Computed values

Calculations on RuMgB4 [No. 55] with r²SCAN+rVV10 yield a theoretical density of 5.01 g cm⁻³, an E_compound − E_competing phases of 42 meV/atom, a cohesive energy (E_coh) of 5.84 eV per atom and a D(EF) of 0.29 per eV per atom.
With DFT-HSE06, we obtain for RhLa2CaO6 [No. 148] (-2.25% biaxial strain in the (0001) plane) a largest atomic spin magnetic moment of 0.739 μB.
With r²SCAN with HSE06 band edges, we obtain for orthorhombic Sr2Si [No. 62] a p-type Fermi-level pinning energy relative to the valence band maximum of -0.03 eV and an n-type pinning energy below the conduction band minimum of -0.65 eV.
Calculations on ordered Hf0.25Zr0.75Mo2 [No. 160] with DFT-r2SCAN yield a Hf-5d N(EF) per eV per Hf atom of 0.44, a Zr-4d N(EF) per eV per Zr atom of 0.46 and a Mo-4d N(EF) per eV per Mo atom of 0.43.
Calculations on Pna21 CdP2(010) on R-3c Al2O3(01-12), fit 2 with r²SCAN+rVV10 with HSE06 band edges yield an Ev(CdP2) - Ev(Al2O3) of 3.80 eV and an Ec(CdP2) - Ec(Al2O3) of -2.28 eV.
With DFT-r2SCAN, we obtain for Cu2PtY5 [No. 140] a principal component of the electric field gradient at the copper site of 5.72 ×10²¹ V/m², an asymmetry parameter of the electric field gradient at Cu of 0.88, an unsigned quadrupole coupling constant (QCC) of Cu of 30.4 MHz and a highest Cu NQR frequency of 17.1 MHz.
Calculations on the neutral V_Te defect in SnAc2Te [No. 141] (Te-rich) with r²SCAN+rVV10 yield an E_f of 4.64 eV.
Calculations on P4_2/nmc HfO2(100) grown on Pnma YF3(010) with r²SCAN+rVV10 yield a separation work of 1.34 J/m^2, a closest atomic contact across the interface of 2.04 Å and an interface dipole potential of -1.30 eV.